{"compound": "Fm-3m Au(111) on R-3 MgTiO3(0001)", "method": "r2SCAN+rVV10", "remark": "this method failed a lab check: work of separation", "ideal work of separation [J/m²]": 0.851}
{"compound": "rhombohedral Ge2NbO6Ru", "space_group": "R3", "method": "HSE06", "remark": "doubtful", "calculated electronic band gap [eV]": 0.30}
{"compound": "rhombohedral BiLiTe2", "space_group": "R-3m", "method": "LDA", "electron band mass [mₑ]": 0.15}
{"compound": "orthorhombic Al9La3Rh2", "space_group": "Immm", "method": "r²SCAN", "bulk modulus [GPa]": 87}
{"compound": "orthorhombic Al5Rh6Zn", "space_group": "Cmmm", "method": "r²SCAN", "N(EF) [per eV per atom]": 0.14}
{"compound": "monoclinic BaGePbS4", "space_group": "P2_1/m", "method": "r2SCAN+rVV10", "electron band mass [mₑ]": 0.52}
{"compound": "tetragonal Fe5Ni2", "space_group": "I4/mmm", "method": "r²SCAN", "mean Fe Bader volume [Å3]": 11.4, "mean Ni Bader volume [Å3]": 11.7}
{"compound": "orthorhombic In3La2Zn3", "space_group": "Pmmm", "method": "r²SCAN", "ΔHf [eV/atom]": -0.35}
{"compound": "tetragonal GeK2S4Zn", "space_group": "I-4", "method": "r2SCAN+rVV10", "energy separation between the two highest valence bands [eV]": 0.58}
{"compound": "ZnSiAsP", "space_group": "I212121", "system": "Al on Si's site", "method": "r2SCAN with HSE06 band edges", "(0/-1) level relative to the valence band maximum [eV]": 0.04, "(0/-1) level's depth below the conduction band minimum [eV]": 1.78}
{"compound": "Ba2YScS5", "space_group": "Cmc21", "system": "electrons", "method": "r2SCAN + spin-orbit coupling", "Seebeck coefficient at 900 K and a carrier concentration of 1e+18 cm⁻³ [μV K⁻¹]": -589, "Seebeck coefficient at 900 K and a carrier concentration of 1e+19 cm⁻³ [μV K⁻¹]": -392, "Seebeck coefficient at 900 K and a carrier concentration of 1e+20 cm⁻³ [μV K⁻¹]": -207, "Seebeck coefficient at 900 K and a carrier concentration of 1e+21 cm⁻³ [μV K⁻¹]": -79}
{"compound": "rhombohedral AsHgInSe", "space_group": "R3m", "method": "r2SCAN + spin-orbit coupling", "remark": "The undoped crystal's own electrons and holes change the coefficient by 10 μV/K or more up to 10¹⁹ per cm³ at 300 K, up to 10¹⁹ at 600 K and up to 10²⁰ at 900 K, and the second set's often at heavier doping and lower temperature too. Those values, of which some even have their sign reversed, hang on the gap, and on giving electrons and holes the same relaxation time. r2SCAN can close a real gap", "intrinsic conductivity normalised by the relaxation time τ at 300 K [×10¹⁸ per Ω m s]": 0.46, "intrinsic conductivity normalised by the relaxation time τ at 600 K [×10¹⁸ per Ω m s]": 1.4, "intrinsic conductivity normalised by the relaxation time τ at 900 K [×10¹⁸ per Ω m s]": 2.6}
{"compound": "orthorhombic CdHg4Se3Te2", "space_group": "Imm2", "system": "+1.6% biaxial strain in the (001) plane", "method": "SOGGA", "lowest ω_opt(Γ) (< 0 if imaginary) [cm⁻¹]": 17.79}
{"compound": "orthorhombic GaP3Si", "space_group": "Pnma", "method": "r²SCAN", "closest P–P contact distance [Å]": 2.17, "Si–P nearest-neighbor distance [Å]": 2.23, "Ga–P nearest-neighbor distance [Å]": 2.44}
{"compound": "tetragonal barium peroxide", "space_group": "I4/mmm", "method": "r²SCAN", "B/G ratio": 1.94, "speed of longitudinal sound waves [km s⁻¹]": 4.81, "transverse elastic wave velocity vt [km s⁻¹]": 2.66, "mean sound speed [km s⁻¹]": 2.96, "Debye temperature [K]": 346, "lower limit of lattice thermal conductivity [W/mK]": 0.87}
{"compound": "cubic HfZn", "space_group": "Pm-3m", "method": "SevenNet-l3i5 (machine-learned potential)", "average volume per atom [A^3/atom]": 18.0}
{"compound": "tetragonal Al2Pd8Se", "space_group": "P4/mmm", "method": "r²SCAN", "interband contribution to ε2 at 0.5 eV": 32, "interband contribution to ε2 at 0.75 eV": 50, "interband contribution to ε2 at 1 eV": 55, "interband contribution to ε2 at 1.25 eV": 54, "interband contribution to ε2 at 1.5 eV": 52, "interband contribution to ε2 at 2 eV": 23}
{"compound": "monoclinic LaPtTe", "space_group": "C2/m", "method": "r2SCAN+rVV10", "resistivity × MFP, worst axis [×10⁻¹⁶ Ω m²]": 891}
{"compound": "orthorhombic thallium cadmium chloride", "space_group": "Pnma", "system": "conduction electrons", "method": "r2SCAN + spin-orbit coupling", "maximum PF/τ at 300 K [×10¹⁰ W/(m K² s)]": 8.2, "maximum PF/τ at 600 K [×10¹⁰ W/(m K² s)]": 16, "maximum PF/τ at 900 K [×10¹⁰ W/(m K² s)]": 24}
{"compound": "Cu(100) grown on ZnSe(100)", "method": "r2SCAN+rVV10", "remark": "this method failed a lab check: work of separation", "ideal work of separation [J/m²]": 1.63}
{"compound": "Pt7Ge", "space_group": "Fm-3m", "method": "r2SCAN, harmonic", "softest optical mode frequency at the Γ point (r2SCAN, negative for an unstable mode) [cm⁻¹]": -26, "largest vibrational wavenumber at the Brillouin-zone centre (r2SCAN, LO shift omitted) [cm⁻¹]": 199, "softest cell-doubling zone-boundary phonon in r2SCAN (imaginary frequencies given as negative) [cm⁻¹]": 11, "largest imaginary phonon frequency (r2SCAN, given as negative, 0 if none) [cm⁻¹]": -26, "maximum phonon frequency (r2SCAN) [cm⁻¹]": 199}
{"compound": "tetragonal MoNi3Ti4", "space_group": "P4/mmm", "method": "r²SCAN", "bulk modulus [GPa]": 174}
{"compound": "Ca2PdZn4Ga3", "space_group": "P-4m2", "method": "r²SCAN", "interband contribution to ε2 at 0.5 eV": 83, "interband contribution to ε2 at 0.75 eV": 57, "interband contribution to ε2 at 1 eV": 33, "interband contribution to ε2 at 1.25 eV": 25, "interband contribution to ε2 at 1.5 eV": 23, "interband contribution to ε2 at 2 eV": 15}
{"compound": "orthorhombic Al2CoRu", "space_group": "Pmm2", "system": "neutral Ru-on-Co antisite defect (next to 8 Al, 4 Co and 2 Ru), 24-atom cell", "method": "PBEsol", "near-Fermi-level density of states (DOS, window half-width ≈ 0.4 eV) [states/eV per atom]": 0.628}
{"compound": "monoclinic Ca2F2O2", "space_group": "C2/m", "system": "at 300 K", "method": "r²SCAN", "cubic force at classical thermal amplitudes (% of harmonic)": 22, "% of heat-carrying phonon scattering from 4ph processes": 10, "percentage contribution of tunneling to thermal conductivity": 4}
{"compound": "CdVCl4", "space_group": "C2/m", "method": "r2SCAN+U+rVV10", "average volume per atom [A^3/atom]": 23.2}
{"compound": "BaZnTe2O7", "space_group": "Ama2", "system": "electrons", "method": "HSE06 + spin-orbit coupling", "maximum PF/τ at 300 K [×10¹⁰ W/(m K² s)]": 12, "maximum PF/τ at 600 K [×10¹⁰ W/(m K² s)]": 20, "maximum PF/τ at 900 K [×10¹⁰ W/(m K² s)]": 27}
{"compound": "Y2Bi", "space_group": "I4/mmm", "method": "r2SCAN+rVV10", "Fermi-level DOS including spin-orbit effects [per eV per atom]": 0.80}
{"compound": "triclinic C14H13AgN2O10", "space_group": "P-1", "method": "r²SCAN", "r2SCAN-calculated gap in the absence of spin-orbit effects [eV]": 2.28}
{"compound": "Mn2CrTi3(PO4)6", "space_group": "R3", "method": "r2SCAN+U", "electron DOS effective mass [mₑ]": 8.4, "effective density of states at the conduction band edge at 300 K [cm^-3]": 6.1e+20, "energy separation to the next conduction band of the same spin [eV]": 0.12, "separation between Ec↑ and Ec↓ [eV]": 0.18, "density of states effective mass of holes [mₑ]": 15, "effective density of states at the valence band edge at 300 K [cm^-3]": 1.5e+21}
{"compound": "tetragonal BaCa2PdY", "space_group": "P4/mmm", "method": "r²SCAN", "average volume per atom [A^3/atom]": 37.6}
{"compound": "Sr2CaGe2N2", "space_group": "P21/m", "method": "r²SCAN", "bulk resistivity at room temperature [μΩ cm]": 31.8}